Simulation summary

formula & symmetry & theory & remark & result \\
\hline
Hf1 Ir1 O6 Sr2 & #225 & r2SCAN meta-GGA & - & absorption cross section per unit volume of a small sphere in water from 400 to 700 nm 0.88 μm²/μm³; absorption cross section per unit volume of a small sphere in water from 700 to 1350 nm 2.3 μm²/μm³ \\
HgI2/In2Se3-tet vdW heterojunction & - & r2SCAN+rVV10 with HSE06 band edges & this method failed a lab check: barrier for holes & valence band step from the top layer to the bottom layer 0.952 eV \\
Au3 Ni3 Sn2 & #6 & rSCAN & - & near-Fermi-level density of states (DOS, window half-width ≈ 0.2 eV) 0.496 states/eV per atom \\
Cd2 Mg3 S6 Zn1 & #1 & MACE-MPA-0 (machine-learned potential) & - & softest optical mode frequency at q = 0 (negative if unstable) 54.08 cm^-1 \\